crystal & space group & theory & result \\
\hline
HgZnSe2 & R3m & r²SCAN+rVV10 & volume of the conventional unit cell (hexagonal axes) 613.6 Å³; number of formula units Z 6 \\
YRh₂PtB & No. 123 & HSE & cell volume 73.78 Å³; number of atoms in the cell 5 \\
In4Se3S3 & I41md & r²SCAN & cell volume (80 atoms) 2110 Å³ \\
V₃Pt₅ & No. 38 & r²SCAN & volume of the unit cell 229.2 Å³; number of atoms in the cell 16 \\